Co4 Si7 Zr4 (space group I4/mmm)
functional: r²SCAN
unit cell volume (60 atoms): 836.4 Å³

Ti2GeSi3 (space group Pmma)
functional: r²SCAN
unit cell volume: 175.9 Å³
number of formula units Z: 2
volume per atom: 14.66 Å³

Mg5Au (space group R32)
functional: PET-MAD-S 1.6 (machine-learned potential)
unit cell volume (hexagonal axes, 18 atoms): 365.3 Å³

trigonal Te
functional: LDA
unit cell volume: 96.33 Å³
number of atoms in the cell: 3

Ge1 Si1 Sn1 (space group C2/m)
functional: PET-OMAD-S (machine-learned potential)
unit cell volume (Z = 4): 302.7 Å³
volume per atom: 25.22 Å³

Al2BSb3 (space group I-4m2)
functional: PBEsol
unit cell volume (12 atoms): 303.5 Å³

lacunar spinel Ti4GaS8
functional: SevenNet-l3i5 (machine-learned potential)
unit cell volume (Z = 4): 1006 Å³
volume per atom: 19.34 Å³

MgSnN2 (space group Pna21)
functional: PBEsol
unit cell volume: 222.9 Å³
number of formula units Z: 4
volume per atom: 13.93 Å³

As2 Mg4 Se1 (space group P-6m2)
functional: r²SCAN
unit cell volume (7 atoms): 189.9 Å³

O7 V2 W1 (space group P63/mmc)
functional: r2SCAN+U+rVV10
unit cell volume (20 atoms): 232.4 Å³
volume per atom: 11.62 Å³

Cu1 O1 Se1 Y1 (space group P4/nmm)
functional: PBEsol
unit cell volume (Z = 2): 126.6 Å³
volume per atom: 15.83 Å³

Hg1 S2 Zn1 (space group P3m1)
functional: PET-OMat-S (machine-learned potential)
unit cell volume: 93.68 Å³
number of formula units Z: 1
volume per atom: 23.42 Å³

Ge1 N1 O1 Rb1 (space group Pca21)
functional: r²SCAN
unit cell volume (Z = 4): 259.2 Å³
volume per atom: 16.20 Å³

Cu2 Mo2 S5 (space group P-3m1)
functional: r2SCAN+rVV10
unit cell volume (9 atoms): 143.6 Å³

Al1 In3 N6 Y2 (space group Amm2)
functional: r²SCAN
unit cell volume (24 atoms): 307.7 Å³

Al1 C1 Ni2 Ru1 (space group P4/mmm)
functional: MACE-MPA-0 (machine-learned potential)
unit cell volume (5 atoms): 57.17 Å³
volume per atom: 11.43 Å³

ordered W0.5Mo1.5N (space group Imm2)
functional: PBEsol
unit cell volume: 142.9 Å³
number of atoms in the cell: 12
volume per atom: 11.91 Å³

Sr2HfZrO6 (space group P4/mcc)
functional: LDA
unit cell volume (20 atoms): 264.2 Å³
volume per atom: 13.21 Å³

Co1 Mn1 Ti4 (space group P2/m)
functional: PBEsol
unit cell volume: 82.63 Å³
number of formula units Z: 1

Al1 Au2 Sc1 (space group Fm-3m)
functional: PBEsol
unit cell volume: 275.6 Å³
number of atoms in the cell: 16

AgCoS2 (space group C2/m)
functional: r²SCAN
unit cell volume (8 atoms): 137.3 Å³

Au1 O6 Sc1 Sr2 (space group Fm-3m)
functional: PBEsol
unit cell volume (Z = 4): 508.6 Å³
volume per atom: 12.71 Å³

Mg1 Sc2 Zr5 (space group Amm2)
functional: r²SCAN
unit cell volume: 375.4 Å³
number of formula units Z: 2
volume per atom: 23.46 Å³

fluorite-type LaH2
functional: BLYP
unit cell volume (Z = 4): 188.6 Å³

Cs3 Fe2 O30 W9 (space group P1)
functional: r2SCAN+U
unit cell volume: 655.6 Å³
number of formula units Z: 1

N1 O1 Sr1 Y1 (space group P4/mmm)
functional: SCAN
unit cell volume (4 atoms): 63.34 Å³
volume per atom: 15.84 Å³

Au4 Ce1 Ga1 Zn1 (space group I-4m2)
functional: MACE-MPA-0 (machine-learned potential)
unit cell volume: 270.4 Å³
number of formula units Z: 2

Ag5 Al6 Au1 Sc6 (space group P3)
functional: HSE06
unit cell volume: 336.1 Å³
number of atoms in the cell: 18
volume per atom: 18.67 Å³

Cd2 Pb2 S3 Te1 (space group Amm2)
functional: PBEsol
unit cell volume: 475.7 Å³
number of formula units Z: 2

Co1 Fe2 Ge8 Ni1 (space group Immm)
functional: r²SCAN
unit cell volume (Z = 2): 401.9 Å³
volume per atom: 16.75 Å³

Br1 Gd1 La2 O4 (space group P4/mmm)
functional: r2SCAN+rVV10
unit cell volume (8 atoms): 150.1 Å³

Al4 Ca2 Sr1 (space group Immm)
functional: r²SCAN
unit cell volume: 381.6 Å³
number of formula units Z: 2